At the r²SCAN level, Mg2Fe12P7 in Pm shows a number of electrons in occupied 3d states per Fe atom of 6.8, a DOS-weighted average of E − E_F over occupied Fe 3d states of -2.88 eV, a number of electrons in occupied 3p states per P atom of 4.1 and a DOS-weighted average of E − E_F over occupied P 3p states of -5.31 eV.

According to r2SCAN+rVV10, PbSc2Te4 in Cmcm has a calculated minimum direct band gap with spin-orbit coupling of 0.65 eV.

At the GGA-PBEsol level, zircon-type LaVO4 (+2% uniaxial strain along [001]) shows a lowest zone-center optical phonon frequency (negative if imaginary) of 84.14 cm⁻¹, a Tr(κ_L)/3 at 300 K of 6.685 W m-1 K-1, a lattice thermal conductivity κ_⊥ (normal to c) at 300 K of 6.078 W m-1 K-1, a c-axis component of the lattice thermal conductivity tensor at 300 K of 7.898 W m-1 K-1 and a directionally averaged lattice thermal conductivity at 300 K without isotope scattering of 6.690 W m-1 K-1.

According to r2SCAN+rVV10, a TiAl (110) (P4/mmm)/HoAuSn (110) (F-43m) stack (remark: this method failed a lab check: work of separation) has a work of interfacial separation of 2.23 J/m^2.

According to r2SCAN shifted to the HSE06 gap, MgV2O6 in P2_1, No. 4 has a refractive index n (λ → ∞) of 2.30, an ε_∞ of 5.31, a refractive index at 589 nm of 2.44, a long-wavelength refractive-index anisotropy of 0.296, a 589 nm birefringence of 0.387 and an Abbe coefficient of 12.

At the r2SCAN with spin–orbit coupling level, AgCuIn2Sn2S8 in Imm2 (remark: The undoped crystal's own electrons and holes change the coefficient by 10 μV/K or more up to 10¹⁸ per cm³ at 600 K and up to 10¹⁹ at 900 K, and the second set's often at heavier doping and lower temperature too. Those values, of which some even have their sign reversed, hang on the gap, and on giving electrons and holes the same relaxation time. r2SCAN usually makes a gap too narrow. HSE06 gives these bands a gap of 1.38 eV) shows an intrinsic electrical conductivity in the a direction divided by the relaxation time at 600 K of 0.0068 ×10¹⁸ per Ω m s, an intrinsic electrical conductivity in the a direction divided by the relaxation time at 900 K of 0.13 ×10¹⁸ per Ω m s, a b-axis electrical conductivity per relaxation time σ/τ of the undoped material at 600 K of 0.010 ×10¹⁸ per Ω m s, a b-axis electrical conductivity per relaxation time σ/τ of the undoped material at 900 K of 0.17 ×10¹⁸ per Ω m s, a σ_c/τ (undoped, 600 K) of 0.0077 ×10¹⁸ per Ω m s and a σ_c/τ (undoped, 900 K) of 0.15 ×10¹⁸ per Ω m s.

At the LDA+SOC level, Fr2KYI6 in Fm-3m, No. 225 shows a lowest zone-center optical phonon frequency (negative if imaginary) of -26.28 cm⁻¹.

At the r²SCAN level, NaLi6BiO6 in R-3m, No. 166 shows an effective hole mass parallel to the ab plane of 1.9 m₀ and a m_h* (∥ c) of 1.3 m₀.

At the r2SCAN with spin–orbit coupling level, electrons as charge carriers in ZnTe in Cmcm, No. 63 (remark: The undoped crystal's own electrons and holes change the coefficient by 10 μV/K or more up to 10²¹ per cm³ at 300 K, up to 10²¹ at 600 K and up to 10²¹ at 900 K, and the second set's often at heavier doping and lower temperature too. Those values, of which some even have their sign reversed, hang on the overlap, and on giving electrons and holes the same relaxation time. r2SCAN can close a real gap) shows a Seebeck coefficient at 600 K and a carrier concentration of 1e+18 cm⁻³ of 16 μV/K, a Seebeck coefficient at 600 K and a carrier concentration of 1e+19 cm⁻³ of 16 μV/K, a Seebeck coefficient at 600 K and a carrier concentration of 1e+20 cm⁻³ of 16 μV/K and a Seebeck coefficient at 600 K and a carrier concentration of 1e+21 cm⁻³ of 15 μV/K.

At the r2SCAN+rVV10 level, Sr2MnSnSe5 in Cmc2_1, No. 36 shows a conduction-band effective mass of 0.24 m₀.

At the HSE level, substitutional Au adjacent to substitutional C in Si shows a pair binding energy (Fermi energy at the valence band edge, positive if bound) of 0.51 eV, a pair binding energy (Fermi energy at mid-gap, positive if bound) of 0.44 eV, a pair binding energy (Fermi energy at the conduction band edge, positive if bound) of 0.52 eV and a pair binding energy (neutral pair from neutral constituents, positive if bound) of 0.44 eV.

At the rVV10 level, Zn2In2S5 in R3m, No. 160 shows a formation energy per atom of -0.6 eV atom⁻¹.

According to BLYP, Na2Fe2OSe2 in I4/mmm, No. 139 (spins parallel) has a calculated band gap of 0.0 eV.

According to GGA-PBEsol, YRuGe3 in I4mm, No. 107 has a calculated band gap of 0.0 eV.

At the r²SCAN level, Ru2FeAl in Fm-3m, No. 225 (remark: not the ground state) shows a compression modulus of 233 GPa.

According to GGA-PBEsol, Sc3Sb2 in R-3m, No. 166 (remark: without LO-TO splitting) has a maximum zone-center phonon frequency (no LO-TO splitting) of 287 cm⁻¹.

According to r²SCAN, ErCu4Au in F-43m has a L* value of 75, an a* coordinate in CIELAB color space of -7, a b* coordinate in CIELAB colour space of -7 and a CIELAB chroma of 10.

According to r²SCAN, Ni2PdSb in Pmmn, No. 59 has a second-order elastic constant C11 of 255 GPa, a second-order elastic constant C12 of 159 GPa, a second-order elastic constant C13 of 134 GPa, a second-order elastic constant C22 of 199 GPa, a second-order elastic constant C23 of 166 GPa and a second-order elastic constant C33 of 211 GPa.

According to r²SCAN, FePdOTe in P4/nmm, No. 129 (at 300 K) has a median group speed of heat-carrying modes in the direction of poorest heat conduction of 2.2 km/s and a median phonon scattering time for heat-carrying modes in the direction of poorest heat conduction of 11 ps.

At the r²SCAN level, the 119Sn Mössbauer spectrum of Dy2Rh3Sn5 in Cmc21 shows a mean IS (vs. CaSnO3 or SnO2) of 1.78 mm/s.

At the r²SCAN level, the (010) Ca2NdNbO6 surface in Pc, No. 7 shows a surface energy σ of 1.1 J/m^2.

According to r²SCAN, a neutral missing Se atom in CuPdSe4 in P2/c, No. 13 has a ΔM_tot per vacancy of 0.00 μ_B.

According to r²SCAN, Li2CeSnS4 in P2/m, No. 10 has a density of states at the Fermi level of 0.76 per eV per atom.

According to r²SCAN, ordered Hf0.1875Zr0.8125 in Amm2, No. 38 has a minimum hafnium–zirconium bond distance d_min of 3.16 Å and a d_NN(Zr–Zr) of 3.16 Å.